Computed values

We ran r²SCAN on Zr(AsO₄)F [No. 12] and found that its 4d-projected electron count per Zr site in the occupied bands is 1.6, its occupied Zr 4d band center relative to the valence band maximum is -3.52 eV, its 4s-projected electron count per As site in the occupied bands is 0.5, its occupied As 4s band center relative to the valence band maximum is -8.20 eV, its 4p-projected electron count per As site in the occupied bands is 1.1 and its occupied As 4p band center relative to the valence band maximum is -4.52 eV.